Zr2PtGa2 [P4/mbm] by r2SCAN -> energy above the ground-state hull 19 meV/atom, cohesive energy per atom 5.47 eV/atom, electronic density of states at the Fermi level N(E_F) 0.33 per eV per atom, Sommerfeld parameter γ from the bare DOS at E_F 3.90 mJ/(mol K²), density ρ 9.63 g/cc, formation energy with SOC -0.917 eV/atom
ordered Sc3AsTe1.5Se0.5 [C2/m] by r2SCAN -> energy above the ground-state hull 39 meV/atom, cohesive energy per atom 4.80 eV/atom, electronic density of states at the Fermi level N(E_F) 0.48 per eV per atom, Sommerfeld parameter γ from the bare DOS at E_F 6.72 mJ/(mol K²), density ρ 5.32 g/cc, formation energy with SOC -1.525 eV/atom
V3Ru4Si [R-3m] by r2SCAN -> energy above the ground-state hull 0.0 meV/atom, cohesive energy per atom 5.97 eV/atom, electronic density of states at the Fermi level N(E_F) 0.67 per eV per atom, Sommerfeld parameter γ from the bare DOS at E_F 12.72 mJ/(mol K²), density ρ 9.29 g/cc
Rh3S8 [R-3] by r2SCAN -> energy above the ground-state hull 0.0 meV/atom, cohesive energy per atom 4.12 eV/atom, electronic density of states at the Fermi level N(E_F) 0.41 per eV per atom, Sommerfeld parameter γ from the bare DOS at E_F 10.6 mJ/(mol K²), density ρ 5.11 g/cc
Sc3Zr2Fe2 [C2/m] by r2SCAN -> energy above the ground-state hull 148 meV/atom, cohesive energy per atom 4.63 eV/atom, electronic density of states at the Fermi level N(E_F) 0.90 per eV per atom, Sommerfeld parameter γ from the bare DOS at E_F 14.91 mJ/(mol K²), density ρ 5.08 g/cc
La6CoAu2 [P2_1/c] by r2SCAN -> energy above the ground-state hull 32 meV/atom, cohesive energy per atom 4.31 eV/atom, electronic density of states at the Fermi level N(E_F) 0.90 per eV per atom, Sommerfeld parameter γ from the bare DOS at E_F 19.17 mJ/(mol K²), density ρ 7.59 g/cc, formation energy with SOC -0.424 eV/atom
Li4RhH6 [R-3c] by r2SCAN -> energy above the ground-state hull 36 meV/atom, cohesive energy per atom 2.78 eV/atom, electronic density of states at the Fermi level N(E_F) 0.19 per eV per atom, Sommerfeld parameter γ from the bare DOS at E_F 5.0 mJ/(mol K²), density ρ 2.40 g/cc
Ba2Ir2Sn2B [C2/m] by r2SCAN -> energy above the ground-state hull 0.0 meV/atom, cohesive energy per atom 5.08 eV/atom, electronic density of states at the Fermi level N(E_F) 0.36 per eV per atom, Sommerfeld parameter γ from the bare DOS at E_F 5.95 mJ/(mol K²), density ρ 8.21 g/cc, formation energy with SOC -0.633 eV/atom
Hf2NbGa [P4/mmm] by r2SCAN -> energy above the ground-state hull 92 meV/atom, cohesive energy per atom 5.76 eV/atom, electronic density of states at the Fermi level N(E_F) 0.94 per eV per atom, Sommerfeld parameter γ from the bare DOS at E_F 8.92 mJ/(mol K²), density ρ 11.28 g/cc, formation energy with SOC -0.269 eV/atom
VMn4Co10Ge5 [R-3m] by r2SCAN -> energy above the ground-state hull 0.0 meV/atom, cohesive energy per atom 4.49 eV/atom, electronic density of states at the Fermi level N(E_F) 0.26 per eV per atom, Sommerfeld parameter γ from the bare DOS at E_F 12.2 mJ/(mol K²), density ρ 8.78 g/cc
U20Si16C3 [P6/mmm] by r2SCAN -> energy above the ground-state hull 3 meV/atom, cohesive energy per atom 5.69 eV/atom, electronic density of states at the Fermi level N(E_F) 1.06 per eV per atom, Sommerfeld parameter γ from the bare DOS at E_F 97.5 mJ/(mol K²), density ρ 11.16 g/cc, formation energy with SOC -0.416 eV/atom
Y5BiSe4 [C2/m] by r2SCAN+rVV10 -> energy above the ground-state hull 22 meV/atom, cohesive energy per atom 5.35 eV/atom, electronic density of states at the Fermi level N(E_F) 0.48 per eV per atom, Sommerfeld parameter γ from the bare DOS at E_F 11.3 mJ/(mol K²), density ρ 6.42 g/cc, formation energy with SOC -1.834 eV/atom